Simulation summary

According to DFT (r2SCAN), Cu2InAlS4 (I-4, no. 82) has a G of 32 GPa and a Young's modulus of elasticity of 84 GPa.
According to DFT (r2SCAN), Ca8N4S (F-43m, no. 216) (remark: without LO-TO splitting) has a highest optical phonon frequency at Γ of 489 cm-1.
At the DFT (r2SCAN) level, Ca2RhAu3Ge4 (P-4m2) shows a Vzz(Ca) of 0.68 ×10²¹ V/m², a η of the EFG at Ca of 0.59, a Ca NQCC (absolute value) of 0.674 MHz, a Ca NQR frequency ν_NQR (highest line) of 0.139 MHz, a Vzz(Rh) of -1.41 ×10²¹ V/m² and a η of the EFG at Rh of 0.00.
At the r2SCAN+rVV10 level, CdGa4Sb4Se (R3m) shows a first-neighbor distance r(Ga–Se) of 2.44 Å, a first-neighbor distance r(Ga–Sb) of 2.63 Å and a first-neighbor distance r(Cd–Se) of 2.69 Å.
At the DFT (r2SCAN) level, Ba2Au6GaSi (Fm-3m, no. 225) shows a C_abs/V of a small sphere in water (400–700 nm) of 23 μm²/μm³ and a C_abs/V of a small sphere in water (700–1350 nm) of 7.2 μm²/μm³.
According to DFT (r2SCAN), K3Ca2BiO6 (C2/m, no. 12) has a Bi NQCC (absolute value) of 63.8 MHz and a Bi NQR frequency ν_NQR (highest line) of 10.6 MHz.
At the MS0 level, SrZrNi2 (P4/mmm, no. 123) shows a cell volume per atom of 20 Å^3/atom.
At the DFT (r2SCAN) level, a neutral N vacancy in GaAl3N4 (P-43m) (N-rich) shows a defect formation enthalpy ΔHf of 5.7 eV.
At the r2SCAN+rVV10 level, CsNaPdP2 (Cmcm, no. 63) shows a theoretical min. direct gap of 1.16 eV.
At the DFT (r2SCAN) level, Pd3PtB2 (Pm, no. 6) shows a D(EF) with spin-orbit interaction of 0.27 per eV per atom.
According to hybrid DFT (HSE06), Ca3Al2As4 (C2/c, no. 15) ((010) biaxial strain, ε = -1.2%) has a cell volume per atom of 24 Å^3/atom.
According to hybrid DFT (HSE06), Nb on the Ti site next to Mg on the Ti site in anatase (titanium dioxide) (remark: the host may rearrange around Mg_Ti–Nb_Ti(+1)) has a spin magnetic moment in the +1 charge state of 0 Bohr magnetons.
At the DFT (r2SCAN) level, K2GeSe3 (P-1, no. 2) shows a net spin moment of 0.0 μB/atom.
According to r2SCAN+rVV10, Zn5Se4S(11-20) surface (P3m1, no. 156) has a surface IP of 6.0 eV.
At the hybrid DFT (HSE06) level, Na2MnSnCl6 (R3) shows a theoretical min. direct gap of 4.33 eV and a theoretical Eg (with SOC) of 4.12 eV.
According to DFT (r2SCAN), HfV2Ni9 (P4/mmm, no. 123) has a plasma energy ħω_p of 1.92 eV, a vF,rms of 1.45 ×10⁵ m/s, an interconnect figure of merit ρλ of 22.6 ×10⁻¹⁶ Ω m², a minimum plasma energy ħω_p of 1.18 eV, a largest intraband plasma frequency of 2.20 eV and a product of bulk resistivity and mean free path (ρ0λ) along the optimal axis of 17.2 ×10⁻¹⁶ Ω m².